compound & space group & method & result \\
\hline
PrNiO3 & R-3c & r2SCAN & unit cell volume (hexagonal axes, 30 atoms) 332.7 Å³; volume per atom 11.09 Å³ \\
yttrium oxide fluoride & P63/mmc & SevenNet-0 (machine-learned potential) & cell volume 168.9 Å³; number of atoms in the cell 12 \\
lithium metaantimonate & R-3 & MACE-MPA-0 (machine-learned potential) & unit cell volume (hexagonal axes) 352.7 Å³; number of formula units Z 6 \\
Fe3Ge & Pm-3m & HSE06 & conventional cell volume 51.25 Å³; number of atoms in the cell 4 \\